Task: estimate the r2SCAN+SOC result for a neutral C_i center in Sc3 Se1 in P1, No. 1 (32-atom supercell, Sc-rich conditions) (remark: doubtful: it includes the strain energy of another functional's geometry).
Answer: defect formation energy -0.62 eV

Task: estimate the SevenNet-l3i5+D3(BJ) (machine-learned potential) result for a neutral Al vacancy in AlPO4 in Cmcm (48-atom cell, from the pure elements).
Answer: defect formation energy 11.52 eV

Q: What does hybrid DFT (HSE06) give for a neutral V_Cu center (site 1 of 4) in Cu8 In3 Mg1 in P3m1, No. 156 (relative to the pure elements, supercell of 36 atoms) (remark: doubtful: it includes the strain energy of another functional's geometry)?
A: The defect formation energy is 0.85 eV.

Task: estimate the hybrid DFT (HSE06) result for a neutral V_Pt center (site 2 of 7) in Ge2 Pd1 Pt7 Si6 in Pm, No. 6 (relative to the pure elements, supercell of 32 atoms) (remark: doubtful: it includes the strain energy of another functional's geometry).
Answer: defect formation energy 2.72 eV

Task: estimate the r2SCAN+SOC result for a neutral V_Sc center (site 3 of 5) in ordered Sc3Ga0.25Al0.75 in P4/mmm, No. 123 (relative to the pure elements, supercell of 32 atoms) (remark: doubtful: it includes the strain energy of another functional's geometry).
Answer: defect formation energy 1.50 eV

Task: estimate the DFT (LDA) result for a neutral V_N center (site 5 of 7) in Al3 N7 Sc4 in Cm, No. 8 (relative to the pure elements, supercell of 42 atoms) (remark: doubtful: it includes the strain energy of another functional's geometry).
Answer: defect formation energy 4.33 eV

Q: What does PET-OMat-S (machine-learned potential) give for a neutral V_Pt center (8-fold site) in La2 P1 Pd2 Pt6 in Cm, No. 8 (relative to the pure elements, supercell of 33 atoms)?
A: The defect formation energy is 1.76 eV.

Q: What does r2SCAN+SOC give for a neutral V_Te center (site 1 of 4) in Pb7 Se3 Te4 in P1, No. 1 (relative to the pure elements, supercell of 42 atoms) (remark: doubtful: it includes the strain energy of another functional's geometry)?
A: The defect formation energy is 1.95 eV.

Q: What does DFT (LDA) give for a neutral V_Sc center (5-fold site) in S1 Sc2 in P4/nmm, No. 129 (24-atom supercell, S-rich conditions) (remark: doubtful: it includes the strain energy of another functional's geometry)?
A: The defect formation energy is 0.19 eV.

Task: estimate the r2SCAN+SOC result for a neutral V_Ir center (site 1 of 3) in Au1 Ir5 Zn6 in Immm, No. 71 (relative to the pure elements, supercell of 24 atoms) (remark: doubtful: it includes the strain energy of another functional's geometry).
Answer: defect formation energy 0.12 eV

Task: estimate the DFT-PBEsol result for a neutral Hf-on-W antisite in HfTa2WSi2 in Fmm2 (36-atom cell, from the pure elements).
Answer: defect formation energy -0.94 eV

Q: What does DFT (r2SCAN) give for a neutral V_F center in B1 Ba1 F10 P1 in P-62m, No. 189 (3f position, fractional coordinates 0.41, 0, 0, F-rich chemical potential)?
A: The defect formation energy is 5.21 eV.

Task: estimate the GAM result for a neutral Se_Mo center (site 3 of 4) in ordered MoSe1.25Te0.75 in Pm, No. 6 (relative to the pure elements, supercell of 24 atoms) (remark: doubtful: it includes the strain energy of another functional's geometry).
Answer: defect formation energy 3.54 eV

Q: What does DFT (LDA) give for a neutral V_Rh center in Al4 Cu2 Ni1 Rh1 in Amm2, No. 38 (relative to the pure elements, supercell of 32 atoms) (remark: doubtful: it includes the strain energy of another functional's geometry)?
A: The defect formation energy is 2.27 eV.

Q: What does hybrid DFT (HSE06) give for a neutral Mg-on-Rh antisite in MgRh2PdB in P4/mmm (30-atom cell, from the pure elements) (remark: doubtful: it includes the strain energy of another functional's geometry)?
A: The defect formation energy is -0.86 eV.

Q: What does DFT (r2SCAN) give for a neutral Si_Al center in Al2 O7 Si2 in P2_1/c, No. 14 (relative to the pure elements, supercell of 44 atoms)?
A: The defect formation energy is 4.71 eV.

Task: estimate the PET-OMat-S (machine-learned potential) result for a neutral Co-on-Rh antisite in NbRhCo4 in F-43m (24-atom cell, from the pure elements).
Answer: defect formation energy 0.73 eV

Task: estimate the DFT (r2SCAN) result for a neutral Te vacancy in CaCTeO5 in Pbca (Te-rich).
Answer: defect formation energy 5.30 eV

Task: estimate the PET-OMat-S (machine-learned potential) result for a neutral V_Y center in Ga1 Si2 Y2 in P4/mbm, No. 127 (relative to the pure elements, supercell of 30 atoms).
Answer: defect formation energy 3.40 eV

Q: What does MACE-MPA-0 (machine-learned potential) give for a neutral Vac_Ti center (16-fold site) in Ti4 V9 in R-3m, No. 166 (52-atom supercell, Ti-rich conditions)?
A: The defect formation energy is 3.64 eV.

Task: estimate the DFT (LDA) result for a neutral H_i center in Mo2 V1 in I4/mmm, No. 139 (27-atom supercell, Mo-rich conditions) (remark: doubtful: it includes the strain energy of another functional's geometry).
Answer: defect formation energy -0.31 eV

Task: estimate the DFT-PBEsol result for a neutral V_Li center in Li1 Na1 Rb2 Te2 in P-4m2, No. 115 (relative to the pure elements, supercell of 24 atoms).
Answer: defect formation energy 2.45 eV

Task: estimate the SevenNet-l3i5 (machine-learned potential) result for a neutral N vacancy (site 4 of 6) in TiNb2V3N6 in P1 (36-atom cell, from the pure elements).
Answer: defect formation energy 1.13 eV

Q: What does DFT (r2SCAN) give for a neutral Ca vacancy in CaAg2 in Imma (Ca-rich)?
A: The defect formation energy is 2.43 eV.

Q: What does N12 give for a neutral Mn_i center in Co3 Mg1 Mn1 O8 in C2, No. 5 (relative to the pure elements, supercell of 26 atoms) (remark: doubtful: it includes the strain energy of another functional's geometry)?
A: The defect formation energy is -1.44 eV.

Task: estimate the DFT (LDA) result for a neutral Hf_i center in Ge1 Hf2 O8 Zr1 in I-42m, No. 121 (relative to the pure elements, supercell of 24 atoms) (remark: doubtful: it includes the strain energy of another functional's geometry).
Answer: defect formation energy 2.13 eV

Q: What does DFT (r2SCAN) give for a neutral Sr vacancy in Sr2Fe2OSe2F2 in I4/mmm (36-atom cell, from the pure elements) (remark: doubtful: the reference from which the result counts may be unsound)?
A: The defect formation energy is 5.66 eV.

Task: estimate the DFT-PBEsol result for a neutral Ba_i center in Ba1 Bi1 Hg1 Na1 in F-43m, No. 216 (relative to the pure elements, supercell of 32 atoms).
Answer: defect formation energy 1.10 eV

Q: What does DFT (r2SCAN) give for a neutral Li_i center in C2 Si1 Zr1 in P3m1, No. 156 (relative to the pure elements, supercell of 36 atoms)?
A: The defect formation energy is 0.72 eV.

Task: estimate the DFT (r2SCAN) result for a neutral V_Mg center in La2 Mg1 O1 Y1 in P4/mmm, No. 123 (relative to the pure elements, supercell of 40 atoms).
Answer: defect formation energy 2.03 eV

Task: estimate the r2SCAN+SOC result for a neutral V_Si center (site 3 of 3) in C1 Ge2 Si3 in Cm, No. 8 (relative to the pure elements, supercell of 36 atoms).
Answer: defect formation energy 3.31 eV

Task: estimate the WC result for a neutral V_S center (4-fold site) in picotpaulite (Fe2TlS3) (relative to the pure elements, supercell of 24 atoms) (remark: doubtful: it includes the strain energy of another functional's geometry).
Answer: defect formation energy 5.07 eV